## HfCuSiAs [P4/nmm]
r²SCAN results
(1/ρ)(dρ/dT) at 300 K: 0.40 % per K
77 K resistivity: 1.7 μΩ·cm
ρ<sub>wire</sub> (8 nm, 300 K, best of three axes): 45 μΩ·cm
current-weighted carrier mean free path ℓ (300 K): 19 nm
τ<sub>Drude</sub> (300 K): 24 fs
electronic thermal conductivity LσT at 300 K (Wiedemann–Franz): 46 W m⁻¹ K⁻¹

## CuAuSn [I4/mmm]
PBEsol + spin-orbit coupling results
(1/ρ)(dρ/dT) at 300 K: 0.34 % per K
77 K resistivity: 2.4 μΩ·cm
ρ<sub>wire</sub> (8 nm, 300 K, best of three axes): 21 μΩ·cm
current-weighted carrier mean free path ℓ (300 K): 10 nm
τ<sub>Drude</sub> (300 K): 8.9 fs
electronic thermal conductivity LσT at 300 K (Wiedemann–Franz): 66 W m⁻¹ K⁻¹

## C15 ZrMo<sub>2</sub>
r²SCAN results
(1/ρ)(dρ/dT) at 300 K: 0.37 % per K
77 K resistivity: 1.7 μΩ·cm
ρ<sub>wire</sub> (8 nm, 300 K, best of three axes): 29 μΩ·cm
current-weighted carrier mean free path ℓ (300 K): 10 nm
τ<sub>Drude</sub> (300 K): 15 fs
electronic thermal conductivity LσT at 300 K (Wiedemann–Franz): 56 W m⁻¹ K⁻¹

## TiIrPtZn [I-4m2, #119]
r²SCAN results
(1/ρ)(dρ/dT) at 300 K: 0.36 % per K
77 K resistivity: 1.6 μΩ·cm
ρ<sub>wire</sub> (8 nm, 300 K, best of three axes): 5.9 μΩ·cm
current-weighted carrier mean free path ℓ (300 K): 13 nm
τ<sub>Drude</sub> (300 K): 18 fs
electronic thermal conductivity LσT at 300 K (Wiedemann–Franz): 73 W m⁻¹ K⁻¹

## rock-salt YAs [Fm-3m]
r²SCAN results
(1/ρ)(dρ/dT) at 300 K: 0.37 % per K
77 K resistivity: 4.7 μΩ·cm
ρ<sub>wire</sub> (8 nm, 300 K, best of three axes): 140 μΩ·cm
current-weighted carrier mean free path ℓ (300 K): 28 nm
τ<sub>Drude</sub> (300 K): 43 fs
electronic thermal conductivity LσT at 300 K (Wiedemann–Franz): 19 W m⁻¹ K⁻¹

## Ti<sub>7</sub>TaN<sub>8</sub> [Fm-3m, #225]
r²SCAN results
(1/ρ)(dρ/dT) at 300 K: 0.41 % per K
77 K resistivity: 2.1 μΩ·cm
ρ<sub>wire</sub> (8 nm, 300 K, best of three axes): 26 μΩ·cm
current-weighted carrier mean free path ℓ (300 K): 2.9 nm
τ<sub>Drude</sub> (300 K): 3.7 fs
electronic thermal conductivity LσT at 300 K (Wiedemann–Franz): 35 W m⁻¹ K⁻¹

## Sc<sub>4</sub>Bi<sub>3</sub>Se [Cmmm, #65]
r²SCAN results
(1/ρ)(dρ/dT) at 300 K: 0.36 % per K
77 K resistivity: 5.1 μΩ·cm
ρ<sub>wire</sub> (8 nm, 300 K, best of three axes): 49 μΩ·cm
current-weighted carrier mean free path ℓ (300 K): 8.4 nm
τ<sub>Drude</sub> (300 K): 15 fs
electronic thermal conductivity LσT at 300 K (Wiedemann–Franz): 23 W m⁻¹ K⁻¹

## TiTaC<sub>2</sub> [R-3m, #166]
r²SCAN results
(1/ρ)(dρ/dT) at 300 K: 0.46 % per K
77 K resistivity: 1.4 μΩ·cm
ρ<sub>wire</sub> (8 nm, 300 K, best of three axes): 29 μΩ·cm
current-weighted carrier mean free path ℓ (300 K): 6.4 nm
τ<sub>Drude</sub> (300 K): 7.9 fs
electronic thermal conductivity LσT at 300 K (Wiedemann–Franz): 48 W m⁻¹ K⁻¹

## CrSi2-type TaGe<sub>2</sub>
r²SCAN results
(1/ρ)(dρ/dT) at 300 K: 0.36 % per K
77 K resistivity: 7.0 μΩ·cm
ρ<sub>wire</sub> (8 nm, 300 K, best of three axes): 56 μΩ·cm
current-weighted carrier mean free path ℓ (300 K): 5.2 nm
τ<sub>Drude</sub> (300 K): 7.4 fs
electronic thermal conductivity LσT at 300 K (Wiedemann–Franz): 17 W m⁻¹ K⁻¹

## C15 Laves phase TaV<sub>2</sub>
r²SCAN results
(1/ρ)(dρ/dT) at 300 K: 0.38 % per K
77 K resistivity: 13 μΩ·cm
ρ<sub>wire</sub> (8 nm, 300 K, best of three axes): 120 μΩ·cm
current-weighted carrier mean free path ℓ (300 K): 1.5 nm
τ<sub>Drude</sub> (300 K): 4.6 fs
electronic thermal conductivity LσT at 300 K (Wiedemann–Franz): 7.0 W m⁻¹ K⁻¹

## Ti4NbC4 [I4/m]
r²SCAN results
(1/ρ)(dρ/dT) at 300 K: 0.47 % per K
77 K resistivity: 2.8 μΩ·cm
ρ<sub>wire</sub> (8 nm, 300 K, best of three axes): 43 μΩ·cm
current-weighted carrier mean free path ℓ (300 K): 5.0 nm
τ<sub>Drude</sub> (300 K): 11 fs
electronic thermal conductivity LσT at 300 K (Wiedemann–Franz): 23 W m⁻¹ K⁻¹

## Y3GaSi3 [Imm2]
r²SCAN results
(1/ρ)(dρ/dT) at 300 K: 0.38 % per K
77 K resistivity: 4.2 μΩ·cm
ρ<sub>wire</sub> (8 nm, 300 K, best of three axes): 29 μΩ·cm
current-weighted carrier mean free path ℓ (300 K): 8.4 nm
τ<sub>Drude</sub> (300 K): 15 fs
electronic thermal conductivity LσT at 300 K (Wiedemann–Franz): 23 W m⁻¹ K⁻¹